Simulation summary

vdW-DF-C09 run on Ni5Ga6 (Immm, no. 71), (001) surface plane, 17.8 Å slab finished: density of states within about 0.2 eV of the Fermi level = 0.439 states/eV per atom
LDA run on In2Sc3AlN6 (Pm) finished: electron effective mass = 0.50 m_e
HSE06 run on BaCuOsO6 (C2, no. 5) finished: calculated band gap = 1.38 eV
r2SCAN run on RaAc2PtO5 (P4/mbm, no. 127) finished: energy above hull = 0.0 meV/atom, cohesive energy = 5.98 eV/atom, density = 10.25 g/cm³, formation energy with spin-orbit coupling = -2.816 eV/atom
HSE06 run on Ag2SbBr5 (Cm, no. 8) finished: calculated band gap = 2.86 eV
r2SCAN run on Y2NiP2 (P63/mmc) finished: bulk modulus = 114 GPa
r2SCAN run on ordered Zr0.5Ti0.5O2 (P2/c, no. 13) finished: rms displacement along one axis at 0 K (Zr) = 0.033 Å, rms displacement along one axis at 0 K (Ti) = 0.037 Å, rms displacement along one axis at 0 K (O) = 0.053 Å
r2SCAN run on YC2 on α-Ga2O3(0001) finished: interface energy = -3.50 J/m²
PBEsol run on Ag2HgBr4 (I-42m, no. 121) finished: electron effective mass = 0.23 m_e
r2SCAN run on BaSi7P10 (P1, no. 1) finished: volume = 20.6 Å³/atom
r2SCAN+rVV10 with HSE06 band edges run on InAsS3 (Pnma, no. 62), germanium at the arsenic position (remark: further charges may be stable) finished: transition level above valence band (+1/-1) = 0.73 eV, transition level below conduction band (+1/-1) = 0.92 eV
HSE06 run on CaZnOTe (P63mc, no. 186), lattice fixed to that of SrZnOTe finished: calculated smallest direct gap = 2.464 eV
r2SCAN+rVV10 run on EuSb2F12 (C2), 121Sb Mössbauer spectrum finished: isomer shift against InSb (Sb) = 9.00 mm/s, quadrupole coupling (Sb) = -2.50 mm/s, field gradient Vzz (Sb) = 5.69 ×10²¹ V/m², field gradient's asymmetry (Sb) = 0.24
LDA run on CeIr2 (Fd-3m) finished: formation energy = -0.72 eV/atom
HSE06 run on Na2SnF6 (P42/mnm) finished: calculated band gap = 7.67 eV
r2SCAN+SOC run on TlInS2-III finished: valence spin splitting = 0.00 meV, valence spin splitting coefficient α = 0.00 eV Å, conduction spin splitting = 0.00 meV, conduction spin splitting coefficient α = 0.00 eV Å